Simulation summary

Rb2PuAs2O6 (C2/m) by r2SCAN meta-GGA => sizes of spin moments (with spin-orbit coupling, Pu) 3.40 μB, net spin moment (with spin-orbit coupling) 3.85 μB per formula unit
Ca2RhRuO6 (P21/c) by r2SCAN meta-GGA => elastic constant (C46) -2.9 GPa
Ga4 Hg1 P4 Se1 (R3m) by r2SCAN meta-GGA => highest phonon frequency 387 cm-1, highest longitudinal phonon frequency at gamma 386 cm-1, mean phonon frequency 218 cm-1, Debye temperature of the mean phonon frequency 418 K, widest phonon gap 59 cm-1, zero point energy 40.5 meV/atom
Fe-Ir compound Fe₃Ir (P4/mmm), Pt_Ir, 1 of 8 replaced by DFT (PBEsol) => substitution energy -0.1 eV
ScVFe (Imma) by r2SCAN meta-GGA => nearest neighbours (V–Fe) 2.55 Å, nearest neighbours (Sc–Fe) 2.96 Å
Ru₇Ge (ruthenium germanide) (Cmmm) by r2SCAN meta-GGA => net moment 0.0 μB/atom
LaFeNiAs2 (I-4m2) by r2SCAN meta-GGA => net moment 0.0 μB/atom
GaAlO₃ (gallium aluminum oxide) (Cmc2₁) by rev-vdW-DF2 => energy of formation -2.5 eV/atom
Ga3 Ge2 Ru1 Sc1 Y2 (Amm2) by r2SCAN meta-GGA => field gradient Vzz (Y) 2.78 ×10²¹ V/m², field gradient's asymmetry (Y) 0.74, field gradient Vzz (Sc) 1.54 ×10²¹ V/m², field gradient's asymmetry (Sc) 0.78, quadrupole coupling size (Sc) 8.20 MHz, highest NQR line (Sc) 1.64 MHz
HfZrO4 (Pc), Mg on Hf's site next to Y on Hf's site, an ordered alloy by HSE06 hybrid DFT (remark: Mg_Hf–Y_Hf(-3) can rearrange into a lower defect; Mg_Hf–Y_Hf can rearrange into a lower defect) => transition level above valence band (-1/-3) 1.63 eV, transition level below conduction band (-1/-3) 3.95 eV
AlB12C2 (Cm) by HSE06 hybrid DFT => sizes of the largest moments within atomic spheres (C) 0.22 μB
Ca1 H6 O16 S4 (P-1), (011) face, O (out of SO₃) termination above H, SO₂ (out of SO₃) and O, from the bulk band edges by HSE06 hybrid DFT => surface electron affinity 2.0 eV
Ga2SnTe (I-42d) by r2SCAN+rVV10 => hole mass (in the ab plane) 0.36 m_e, hole mass (along c) 0.35 m_e
KZrF5 (Immm) by DFT (PBEsol) => computed smallest direct gap 6.089 eV
SrFePdP (strontium iron palladium phosphide) (P4/nmm) by r2SCAN meta-GGA => mean Bader basin volume (Sr) 18.5 Å³, mean Bader basin volume (Fe) 11.9 Å³, mean Bader basin volume (Pd) 24.3 Å³, mean Bader basin volume (P) 24.2 Å³
rock-salt SmTe (Fm-3m), valence configuration includes 4f by RPBE => lattice constant a 6.615 Å; vs observed: a = 6.594 Å (cubic)